DFT results

mullite-type Bi2Al4O9, Bi(i) | r2SCAN with HSE06 band edges (remark: further charges may be stable) | unpaired electrons (charge +3) 0.00 | unpaired electrons (charge +2) 1 | unpaired electrons (charge +1) 0.00
diamond (110)/VSi2 interface | r2SCAN with HSE06 band edges (remark: this method failed its lab check) | electron barrier 4.36 eV | hole barrier 0.94 eV
Sc2TeS2 (space group Fddd, No. 70) | hybrid DFT (HSE06) | calculated least direct gap 0.68 eV
Zr8Ag (space group I4/mmm, No. 139) | DFT (r2SCAN) | reflectance (450 nm) 53 % | reflectance (550 nm) 53 % | reflectance (633 nm) 58 % | reflectance (650 nm) 59 %
MnC6H2O4N2·2H2O (space group P-1) | r2SCAN+rVV10 | Neel temperature 2.1 K | mean field temperature 3.9 K | Curie Weiss temperature -4.6 K | magnon bandwidth 0.44 meV | fastest magnon speed 0.40 km/s | slowest magnon speed 0.05 km/s
CrOCl (space group Pmmn, No. 59) | r2SCAN+U+rVV10 | barrier to sliding 4.18 meV/Å²
glassy (Ta2O5)0.639(TiO2)0.361 | DFT (r2SCAN) (remark: a learned potential made the glass) | static dielectric constant 19.587
Ba2Pt6ZnB (space group R-3m, No. 166) | DFT (r2SCAN) | bulk modulus 88 GPa
Mg2GeSiN4 (space group Pmn2_1, No. 31), Si(Ge), in the growth limit that most favours this defect | r2SCAN with HSE06 band edges | formation energy with Fermi level in mid gap 0.15 eV
GaSi23 (space group Pm-3n) | DFT (r2SCAN) | plasma frequency 1.63 eV | rms Fermi velocity 3.53 ×10⁵ m/s | resistivity times mean free path 66.4 ×10⁻¹⁶ Ω m²
InGa4P3Sb2 (space group R3m, No. 160), +3% biaxial (0001) strain at constant perpendicular cell length | DFT (LDA) | calculated band gap 0.00 eV
MnBiS2Cl (space group Pnma), neutral Bi-on-Mn antisite, 40-atom cell | hybrid DFT (HSE06) (remark: not the ground state) | calculated widest gap near the Fermi level 1.031 eV | calculated gap between filled and empty levels 0.611 eV | net spin moment of the cell 34 μB | largest spin moment on one atom 4.538 μB